Calculated properties

[DFT-PBE] D03 Fe3Ni: net moment = 8.65 μB/formula unit
[DFT (r2SCAN)] ZrBeB (P-6m2, no. 187): net moment = 0.00 μB/formula unit